Simulation summary

With r²SCAN+rVV10, we obtain for monoclinic Au₂K₄IBr [P2/m] an average volume of potassium atoms by Bader partitioning of 22.1 Å^3, an average volume of gold atoms by Bader partitioning of 51.8 Å^3, an average volume of iodine atoms by Bader partitioning of 58.0 Å^3 and an average volume of bromine atoms by Bader partitioning of 48.9 Å^3.
Calculations on YSc2Cu [Cmcm] with r2SCAN yield an average volume of yttrium atoms by Bader partitioning of 21.2 Å^3, an average volume of scandium atoms by Bader partitioning of 18.4 Å^3 and an average volume of copper atoms by Bader partitioning of 34.6 Å^3.
With r²SCAN+rVV10, we obtain for Ba5P3 [C2/m] an average volume of barium atoms by Bader partitioning of 31.8 Å^3 and an average volume of phosphorus atoms by Bader partitioning of 40.6 Å^3.
With r2SCAN, we obtain for tetragonal AuIrZr₆ [I4/mmm] an average volume of zirconium atoms by Bader partitioning of 19.2 Å^3, an average volume of iridium atoms by Bader partitioning of 26.4 Å^3 and an average volume of gold atoms by Bader partitioning of 24.3 Å^3.
With r²SCAN+rVV10, we obtain for monoclinic TcNbS₄ [Pm] an average volume of niobium atoms by Bader partitioning of 11.8 Å^3, an average volume of technetium atoms by Bader partitioning of 13.3 Å^3 and an average volume of sulfur atoms by Bader partitioning of 21.2 Å^3.
With r²SCAN+rVV10, we obtain for orthorhombic C₁₁H₁₂Au₂Cl₈N₂ [Ima2] an average volume of nitrogen atoms by Bader partitioning of 11.1 Å^3, an average volume of hydrogen atoms by Bader partitioning of 5.4 Å^3, an average volume of gold atoms by Bader partitioning of 20.5 Å^3, an average volume of carbon atoms by Bader partitioning of 10.4 Å^3 and an average volume of chlorine atoms by Bader partitioning of 30.3 Å^3.
Calculations on BiSb [Imm2] with r²SCAN+rVV10 yield an average volume of bismuth atoms by Bader partitioning of 31.9 Å^3 and an average volume of antimony atoms by Bader partitioning of 34.2 Å^3.
Calculations on monoclinic GeVSe₃ [P2₁/m] with r²SCAN+rVV10 yield an average volume of germanium atoms by Bader partitioning of 15.3 Å^3, an average volume of vanadium atoms by Bader partitioning of 10.7 Å^3 and an average volume of selenium atoms by Bader partitioning of 27.5 Å^3.
Calculations on hexagonal CaSHI [P6₃mc] with r²SCAN+rVV10 yield an average volume of calcium atoms by Bader partitioning of 14.4 Å^3, an average volume of hydrogen atoms by Bader partitioning of 6.5 Å^3, an average volume of sulfur atoms by Bader partitioning of 34.8 Å^3 and an average volume of iodine atoms by Bader partitioning of 51.1 Å^3.
With r²SCAN+rVV10, we obtain for monoclinic ThBaTl₂Se₄ [P2/m] an average volume of thallium atoms by Bader partitioning of 33.2 Å^3, an average volume of barium atoms by Bader partitioning of 27.2 Å^3, an average volume of thorium atoms by Bader partitioning of 22.8 Å^3 and an average volume of selenium atoms by Bader partitioning of 36.8 Å^3.
With r2SCAN, we obtain for KLiRhF5 [C2/c] an average volume of potassium atoms by Bader partitioning of 18.9 Å^3, an average volume of lithium atoms by Bader partitioning of 3.1 Å^3, an average volume of rhodium atoms by Bader partitioning of 12.1 Å^3 and an average volume of fluorine atoms by Bader partitioning of 15.5 Å^3.
With r²SCAN+rVV10, we obtain for monoclinic PaMg₂Tl₃Se₆ [C2/m] an average volume of thallium atoms by Bader partitioning of 29.6 Å^3, an average volume of magnesium atoms by Bader partitioning of 6.3 Å^3, an average volume of protactinium atoms by Bader partitioning of 19.8 Å^3 and an average volume of selenium atoms by Bader partitioning of 33.2 Å^3.
With r²SCAN+rVV10, we obtain for orthorhombic Fe₂Rb₃Se₄ [Pnma] an average volume of rubidium atoms by Bader partitioning of 28.2 Å^3, an average volume of iron atoms by Bader partitioning of 13.4 Å^3 and an average volume of selenium atoms by Bader partitioning of 39.2 Å^3.
Calculations on orthorhombic Zn₅CoZr₆ [Immm] with r2SCAN yield an average volume of zirconium atoms by Bader partitioning of 16.5 Å^3, an average volume of cobalt atoms by Bader partitioning of 19.6 Å^3 and an average volume of zinc atoms by Bader partitioning of 19.7 Å^3.
Calculations on rhombohedral Ir₂RuSc₄ [R3̄m] with r2SCAN yield an average volume of scandium atoms by Bader partitioning of 11.1 Å^3, an average volume of ruthenium atoms by Bader partitioning of 21.4 Å^3 and an average volume of iridium atoms by Bader partitioning of 32.0 Å^3.
With r2SCAN, we obtain for CsAsBrF3 [P-1] an average volume of cesium atoms by Bader partitioning of 37.7 Å^3, an average volume of arsenic atoms by Bader partitioning of 16.3 Å^3, an average volume of bromine atoms by Bader partitioning of 42.3 Å^3 and an average volume of fluorine atoms by Bader partitioning of 16.3 Å^3.
Calculations on rhombohedral aluminium sulfide (Al₂S₃) [R3̄c] with r2SCAN yield an average volume of aluminum atoms by Bader partitioning of 4.7 Å^3 and an average volume of sulfur atoms by Bader partitioning of 25.6 Å^3.
Calculations on rhombohedral Zn₁₆PdZr₂ [R3m] with r2SCAN yield an average volume of zirconium atoms by Bader partitioning of 16.6 Å^3, an average volume of palladium atoms by Bader partitioning of 18.3 Å^3 and an average volume of zinc atoms by Bader partitioning of 14.2 Å^3.
With r2SCAN, we obtain for tetragonal ZnPd₃Ca₄ [I4/mcm] an average volume of calcium atoms by Bader partitioning of 14.9 Å^3, an average volume of palladium atoms by Bader partitioning of 33.6 Å^3 and an average volume of zinc atoms by Bader partitioning of 18.5 Å^3.
Calculations on rhombohedral Bi₄La₈SbTe₃ [R3̄m] with r²SCAN+rVV10 yield an average volume of lanthanum atoms by Bader partitioning of 25.0 Å^3, an average volume of bismuth atoms by Bader partitioning of 46.3 Å^3, an average volume of antimony atoms by Bader partitioning of 45.5 Å^3 and an average volume of tellurium atoms by Bader partitioning of 44.1 Å^3.
Calculations on cubic Zn₆PtCa₁₂ [Im3̄] with r2SCAN yield an average volume of calcium atoms by Bader partitioning of 18.6 Å^3, an average volume of platinum atoms by Bader partitioning of 76.0 Å^3 and an average volume of zinc atoms by Bader partitioning of 41.3 Å^3.
With r²SCAN+rVV10, we obtain for monoclinic PbCa₅Cl₁₂ [C2/m] an average volume of calcium atoms by Bader partitioning of 13.3 Å^3, an average volume of lead atoms by Bader partitioning of 23.9 Å^3 and an average volume of chlorine atoms by Bader partitioning of 33.9 Å^3.
Calculations on triclinic Nb₂Sr₄O₉ [P1̄] with r2SCAN yield an average volume of strontium atoms by Bader partitioning of 16.8 Å^3, an average volume of niobium atoms by Bader partitioning of 9.1 Å^3 and an average volume of oxygen atoms by Bader partitioning of 14.6 Å^3.
With r2SCAN, we obtain for tetragonal Zn₅LaSr₄ [P4/mmm] an average volume of strontium atoms by Bader partitioning of 22.0 Å^3, an average volume of lanthanum atoms by Bader partitioning of 26.4 Å^3 and an average volume of zinc atoms by Bader partitioning of 34.5 Å^3.
Calculations on tetragonal Pt₂FeSc [P4/mmm] with r2SCAN yield an average volume of scandium atoms by Bader partitioning of 9.2 Å^3, an average volume of iron atoms by Bader partitioning of 11.7 Å^3 and an average volume of platinum atoms by Bader partitioning of 20.3 Å^3.
With r2SCAN, we obtain for monoclinic AgBiO₅As [C2/c] an average volume of silver atoms by Bader partitioning of 20.0 Å^3, an average volume of bismuth atoms by Bader partitioning of 15.3 Å^3, an average volume of arsenic atoms by Bader partitioning of 8.1 Å^3 and an average volume of oxygen atoms by Bader partitioning of 15.3 Å^3.
With r2SCAN, we obtain for orthorhombic SnAuMg₄ [Pnma] an average volume of magnesium atoms by Bader partitioning of 7.5 Å^3, an average volume of gold atoms by Bader partitioning of 47.9 Å^3 and an average volume of tin atoms by Bader partitioning of 49.1 Å^3.
With r2SCAN, we obtain for hexagonal AlCrTaC [P6₃mc] an average volume of tantalum atoms by Bader partitioning of 14.9 Å^3, an average volume of chromium atoms by Bader partitioning of 11.0 Å^3, an average volume of aluminum atoms by Bader partitioning of 16.3 Å^3 and an average volume of carbon atoms by Bader partitioning of 10.4 Å^3.
Calculations on YScAuZn [F-43m] with r2SCAN yield an average volume of yttrium atoms by Bader partitioning of 15.5 Å^3, an average volume of scandium atoms by Bader partitioning of 12.4 Å^3, an average volume of gold atoms by Bader partitioning of 32.1 Å^3 and an average volume of zinc atoms by Bader partitioning of 23.8 Å^3.
With r2SCAN, we obtain for orthorhombic In₂IrSc [Cmcm] an average volume of scandium atoms by Bader partitioning of 12.2 Å^3, an average volume of iridium atoms by Bader partitioning of 26.1 Å^3 and an average volume of indium atoms by Bader partitioning of 21.8 Å^3.
With r²SCAN+rVV10, we obtain for triclinic C₁₆H₂₀CuMo₆N₆O₂₂ [P1̄] an average volume of copper atoms by Bader partitioning of 8.8 Å^3, an average volume of molybdenum atoms by Bader partitioning of 9.2 Å^3, an average volume of carbon atoms by Bader partitioning of 10.4 Å^3, an average volume of oxygen atoms by Bader partitioning of 15.4 Å^3, an average volume of nitrogen atoms by Bader partitioning of 12.1 Å^3 and an average volume of hydrogen atoms by Bader partitioning of 4.1 Å^3.
With r2SCAN, we obtain for trigonal UIn₂Ra₃O₉ [P3̄m1] an average volume of radium atoms by Bader partitioning of 25.8 Å^3, an average volume of indium atoms by Bader partitioning of 11.5 Å^3, an average volume of uranium atoms by Bader partitioning of 13.7 Å^3 and an average volume of oxygen atoms by Bader partitioning of 13.9 Å^3.